Simulation summary

Al3Pd4MgCa2 in P-4m2 by MACE-MPA-0 (machine-learned potential) => formation energy per atom -0.76 eV per atom
Ac3SiSe2 in Immm by r2SCAN+rVV10 => formation energy per atom -1.77 eV per atom
IrPd3Ge4 in C2/m by PBEsol => formation energy per atom -0.35 eV per atom
Co3H in P6_3/mmc by r2SCAN => formation energy per atom 0.05 eV per atom